Cu$_{2}$NiCr$_{3}$Se$_{8}$ (R$\bar{3}$m, no. 166) was studied in r2SCAN meta-GGA, where its field gradient Vzz (Cu) equals 0.64 ×10²¹ V/m², its field gradient's asymmetry (Cu) equals 0.00, its quadrupole coupling size (Cu) equals 3.42 MHz, its highest NQR line (Cu) equals 1.71 MHz, its field gradient Vzz (Ni) equals -1.16 ×10²¹ V/m² and its field gradient's asymmetry (Ni) equals 0.00.

PtNi$_{6}$ (R$\bar{3}$m, no. 166) was studied in PET-OMat-S (machine-learned potential) (remark: without LO-TO splitting), where its highest zone-center phonon frequency equals 291 cm⁻¹.